* ThYLa22OTe46 (P1): r2SCAN formation energy per atom -1.64 eV per atom
* Ba2GeO4 (I4/mmm), +2% uniaxial strain parallel to [001]: LDA lowest zone-center optical phonon frequency (negative if imaginary) 105.5 cm-1
* Ru2MnScC (P4/mmm): r2SCAN EFG tensor eigenvalue Vzz for Sc -1.20 ×10²¹ V/m², scandium electric field gradient (EFG) asymmetry parameter 0.00, Sc NQCC (absolute value) 6.36 MHz, frequency of the uppermost Sc NQR line 1.36 MHz, EFG tensor eigenvalue Vzz for Mn -9.64 ×10²¹ V/m², manganese electric field gradient (EFG) asymmetry parameter 0.00
* PdRu2La5 (I4/mcm): r2SCAN Im ε_inter at ħω = 0.5 eV 101, Im ε_inter at ħω = 0.75 eV 60, Im ε_inter at ħω = 1 eV 49, Im ε_inter at ħω = 1.25 eV 35, Im ε_inter at ħω = 1.5 eV 30, Im ε_inter at ħω = 2 eV 24
* C13H11F6N4P (P21/m): r2SCAN+rVV10 formation energy per atom -0.59 eV per atom
* U2ScCs3Te6 (C2/m): r2SCAN+rVV10 conduction-band density-of-states effective mass 0.75 m_e, effective DOS Nc (T = 300 K) 1.6e+19 cm^-3, separation between the lowest conduction band and the next one of the same spin 0.21 eV, exchange splitting between the conduction band minima of the two spin channels 0.24 eV, effective mass of holes 6.6 m_e, DOS effective mass m*_DOS (holes) 7.9 m_e
* Zr2Y2O7 pyrochlore: r2SCAN static dielectric constant ε0 40.3
* YbLiSb (Pnma): r2SCAN reflectivity at 450 nm 39 %, reflectivity at 550 nm 34 %, reflectivity at 633 nm 31 %, reflectivity at 650 nm 30 %
* ZnIrGe (P4/nmm): r2SCAN reflectivity at 450 nm 38 %, reflectivity at 550 nm 45 %, reflectivity at 633 nm 42 %, reflectivity at 650 nm 42 %
* amorphous As38Sb23Te39: r2SCAN+rVV10 (remark: a learned potential made the glass; this method failed its lab check; its conductivities tend to be low) κAF(300 K) 0.140 W/m·K, 300 K thermal diffusivity 0.111 mm²/s
* Cu2SiS3 (Imm2): PBEsol average volume per atom 17.1 Å³ per atom
* orthorhombic CrPrO3: r2SCAN+U F_vib(50 K) 65 meV/atom, F_vib(100 K) 64 meV/atom, F_vib(200 K) 55 meV/atom, F_vib(298 K) 39 meV/atom, F_vib(600 K) -46 meV/atom, F_vib(1000 K) -215 meV/atom
* Ca6Ag2Au (Immm): r2SCAN ωp 2.58 eV, RMS Fermi velocity 3.06 ×10⁵ m/s, figure of merit ρ0λ 24.6 ×10⁻¹⁶ Ω m², plasma frequency along the direction where it is lowest 2.55 eV, largest principal plasma frequency 2.60 eV, product of resistivity and electron mean free path along the most favourable axis 24.4 ×10⁻¹⁶ Ω m²
* RbCoS2O8 (C2/m): HSE06 magnitude of the largest Co magnetic moment within atomic spheres 3.16 Bohr magnetons
* amorphous Ge26Si7Te67: r2SCAN+rVV10 (remark: a learned potential made the glass) harmonic lattice specific heat CV at 100 K 0.178 kJ/(kg K), harmonic lattice specific heat CV at 150 K 0.203 kJ/(kg K), harmonic lattice specific heat CV at 200 K 0.215 kJ/(kg K), harmonic lattice specific heat CV at 250 K 0.221 kJ/(kg K), harmonic lattice specific heat CV at 300 K 0.225 kJ/(kg K), harmonic lattice specific heat CV at 400 K 0.229 kJ/(kg K)
* GaPd8Se2 (P-1): r2SCAN Se 4p orbital occupancy per atom 4.2, EF-referenced center of mass of the occupied Se 4p partial DOS -5.54 eV
* F-43m CdSe(110) on F-43m NbRuSb(110): r2SCAN+rVV10 work of separation 1.66 J/m², closest atomic contact across the interface 2.56 Å, interface dipole barrier 0.114 eV
* ordered CdTe0.5Se0.5 (P-4m2): r2SCAN+rVV10 me* in the ab plane 0.10 m_e, effective electron mass in the c direction 0.098 m_e
* Sr2SI2 (R-3m): r2SCAN+rVV10 exfoliation energy 11.2 meV/Å², E_exfol/atom 39 meV/atom, ionisation energy of the monolayer 7.06 eV
* SiAs, point defect V(Si)^{×} (site 2 of 3) in a sheet, As-rich limit, 36-atom supercell: r2SCAN formation enthalpy 2.07 eV
* Co6LiP4 (P-6m2): r2SCAN rigidity modulus 111 GPa, elastic modulus (E) 284 GPa, transverse contraction ratio 0.27, ρ_calc 6.67 g/cc, bulk modulus B 209 GPa, universal anisotropy 0.14
* Cu4CaSr3O8 (Pmmm): r2SCAN+U average Bader volume per Sr atom 15.1 Å^3, average Bader volume per Ca atom 11.8 Å^3, average Bader volume per Cu atom 11.8 Å^3, average Bader volume per O atom 12.7 Å^3
* In5Bi3S12 (C2/m): r2SCAN + spin-orbit coupling undoped conductivity σ divided by scattering time τ at 900 K 0.00057 ×10¹⁸ per Ω m s
* Cu4La5As4O4Cl2 (I4/mmm): r2SCAN As 4s orbital occupancy per atom 1.6, EF-referenced center of mass of the occupied As 4s partial DOS -11.16 eV, As 4p orbital occupancy per atom 3.9, EF-referenced center of mass of the occupied As 4p partial DOS -3.32 eV, O 2p orbital occupancy per atom 4.7, EF-referenced center of mass of the occupied O 2p partial DOS -3.50 eV